Computed values

HSE06 gives AgLa3O6 (P2/m) a computed band gap of 2.47 eV.
r2SCAN+rVV10 predicts that cubic AgCl(100) on monoclinic Bi2O3(10-1) has a work per unit area to separate the interface into two free surfaces of 0.541 J/m², a shortest interfacial contact distance of 2.19 Å and an interfacial dipole of 1.07 eV.
r2SCAN+rVV10 predicts that rhombohedral RbLuSe2(0001) on tetragonal SrO2(001) has a work per unit area to separate the interface into two free surfaces of 0.20 J/m², a shortest interfacial contact distance of 3.11 Å and an interfacial dipole of -0.35 eV.
r2SCAN predicts that BiFeSe (Pbca) has a Bi-projected mean phonon frequency of 74 cm-1, a Fe-projected mean phonon frequency of 160 cm-1 and a Se-projected mean phonon frequency of 135 cm-1.
HSE06 predicts that Y2Te (C2/m) has a magnitude of the largest Y magnetic moment within atomic spheres of 0.26 μB.
mBEEF predicts that the (010) surface of HfZrVN3 (Imm2) (8.9 Å film) has a DOS near EF (about ±0.2 eV) of 0.208 states/eV per atom and a maximum site-projected spin moment of 2.302 μB.
r2SCAN+U gives MnCs2P4O12 (P21/c) a me* (DOS) of 0.50 m_e, an effective conduction band density of states (300 K) of 8.8e+18 per cm³, a ΔE to next CB (same spin) of 0.70 eV, a mh* of 48 m_e, a density of states effective mass of holes of 14 m_e and a VB effective density of states at 300 K of 1.3e+21 per cm³.
r2SCAN predicts that LaMgIn2 (Cmcm) has a mean Bader charge on lanthanum atoms of 1.28 e, a mean Bader charge on magnesium atoms of 1.36 e and a mean Bader charge on indium atoms of -1.32 e.
r2SCAN gives a Tl3Pt2(01-12) slab (R-3c) a γ_surf of 0.52 J/m².
r2SCAN and HSE06 predicts that Cr3TlS5 (C2/m) has a ν of the strongest IR band of 303 cm-1, an absolute infrared intensity of the most intense band of 616 km/mol, a total infrared intensity of 3030 km/mol and a highest polar longitudinal optical phonon frequency of 388 cm-1.
HSE06 gives Sr3BCNCl2 (Pnma) a computed band gap of 2.75 eV.
PBEsol predicts that Al2Sc2InYN6 (Cm) has a lowest zone-center optical phonon frequency (negative if imaginary) of 132.3 cm-1, a ⟨ε∞⟩ of 8.554 and a directionally averaged long-wavelength refractive index of 2.925.